DFT results

Within r2SCAN+U, γ-MnO(OH) in P21/c is found to have a mean combined spin moment of each Mn atom and the polarization it induces of 4 Bohr magnetons.

Within r²SCAN, orthorhombic In5CuCa6 in Cmmm is found to have an unscreened Drude ħω_p of 5.13 eV, a minimum Drude plasma frequency over polarization directions of 4.73 eV, a lowest plasmon energy of 10.72 eV, a Q_LSP (−ε′/ε″) at 633 nm of 0.58, a percentage of solar radiation absorbed by an opaque slab of 33 % and a visible light transmittance of a 10 nm film of 36 %.

Within r²SCAN, tetragonal Cu3Pt4Hf in I4/mmm is found to have a density of states at the Fermi level of 0.40 per eV per atom.

the tetragonal PdBa2O2F2(101) surface in I4/mmm (half a plane of PdO termination above F) was studied in r²SCAN, where its γ_surf equals 0.63 J/m².

Within BEEF-vdW, monoclinic Ga2PtPdLa2N2 in P21/m (periodic 2/2 multilayer) is found to have a V/N of 18.2 Å^3/atom.

Within r2SCAN+rVV10, trigonal PaGaTlCl6 in P-31c is found to have a CBM effective mass of 46.00 m_e.

Within r²SCAN, perovskite-type YRh3B in Pm-3m is found to have a vibrational free energy F_vib at T = 50 K of 43 meV per atom, a vibrational free energy F_vib at T = 100 K of 40 meV per atom, a vibrational free energy F_vib at T = 200 K of 24 meV per atom, a vibrational free energy F_vib at T = 298 K of -2 meV per atom, a vibrational free energy F_vib at T = 600 K of -121 meV per atom and a vibrational free energy F_vib at T = 1000 K of -337 meV per atom.

Within phonons at Γ and the response to a field (r2SCAN+rVV10), rhombohedral BiSbTe3 in R3m is found to have an AMSET input static dielectric constant ε0 of 104.4 and an effective polar-optical-phonon (POP) energy of 17 meV.

tetragonal RuSmSi in P4/nmm was studied in r²SCAN, where its PDOS(EF) of samarium 5d orbitals per eV per atom of Sm equals 1.00, its PDOS(EF) of ruthenium 4d orbitals per eV per atom of Ru equals 0.59 and its PDOS(EF) of silicon 3p orbitals per eV per atom of Si equals 0.34.

Holes in Si2Te in Cmcm was studied in HSE06 + SOC, where its (PF/τ)_max (300 K) equals 5.1 ×10¹⁰ W/(m K² s), its (PF/τ)_max (600 K) equals 12 ×10¹⁰ W/(m K² s) and its (PF/τ)_max (900 K) equals 22 ×10¹⁰ W/(m K² s).

A Ga-on-Ge substitution (GaGe) in β-germanium diselenide in P21/c (4e Wyckoff site, (x, y, z) = (0.33, 0.69, 0.23)) was studied in r2SCAN+rVV10 with HSE06 band edges, where its number of unpaired spins in charge state +1 equals 0.00, its number of unpaired spins in charge state 0 equals 1 and its number of unpaired spins in charge state -1 equals 0.00.

Within r²SCAN, MgVSn4 in I4/mcm is found to have a magnetic moment per atom of 0.45 μ_B/atom.

orthorhombic K2HgBr2O12N2 in Pnnm was studied in r²SCAN, where its energy above the hull (EAH) equals 141 meV per atom, its cohesive energy of the solid equals 3.07 eV atom⁻¹, its volumetric mass density equals 3.81 g/cm^3 and its heat of formation with spin-orbit effects included equals -0.512 eV atom⁻¹.

Within r²SCAN, TaV14Mo in Cmmm is found to have a PDOS(EF) of tantalum 5d orbitals per eV per atom of Ta of 0.79, a PDOS(EF) of vanadium 3d orbitals per eV per atom of V of 1.16 and a PDOS(EF) of molybdenum 4d orbitals per eV per atom of Mo of 0.52.

Within r2SCAN+rVV10 shifted to the HSE06 gap, monoclinic La2HBr3 in C2/m is found to have a b-axis refractive index at 589 nm of 2.00, a refractive index at 589 nm normal to the bc plane of 0.84 and an index of refraction along c at a wavelength of 589 nm of 2.16.

trigonal ordered Hf0.5Ti0.5Fe2 in P-3m1 was studied in r2SCAN + SOC, where its μ₀M_spin equals 0.99 T.

monoclinic CrSrP2O7 in P21/c (temp. 600 K) was studied in r2SCAN+U, where its force from third-order IFCs as % of that from second-order IFCs at classical thermal displacements equals 19, its percentage of the inverse lifetime of heat-carrying phonons due to four-phonon collisions equals 14 and its percentage of lattice thermal conductivity from wave-like tunnelling equals 39.

Ag4ZnPd3O8 in C2/m was studied in HSE06, where its calculated energy gap for one spin direction equals 1.08 eV.

Within r2SCAN+rVV10, monoclinic Se2S in C2 (temperature: 300) is found to have a c-axis phonon thermal conductivity κph at T = 300 K (Boltzmann transport equation, r²SCAN meta-GGA) of 3.88 W/m-K.

glassy Zr0.66Ti0.19Hf0.15O2 was studied in r²SCAN (remark: a learned potential made the glass), where its DC dielectric constant equals 24.4.

B4AsBi3 in I-42m was studied in r²SCAN, where its calculated bandgap equals 0.76 eV.

tetragonal Ga2Ni2Ba in I4/mmm was studied in PBEsol, where its lowest optical phonon frequency at Γ (imaginary shown as negative) equals 105.5 cm^-1, its 300 K lattice-scattering resistivity in the basal plane equals 19.78 micro-ohm cm, its phonon resistivity ρph parallel to c at T = 300 K equals 47.38 micro-ohm cm, its electron-phonon coupling strength λ equals 0.555 and its electron mean free path λ (300 K) equals 4.434 nm.

triclinic TaY2Te5 in P-1 was studied in r2SCAN+rVV10, where its V/N equals 32.1 Å^3/atom.

monoclinic IrSn3S8 in C2/m was studied in r2SCAN+rVV10, where its E_form equals -0.49 eV atom⁻¹.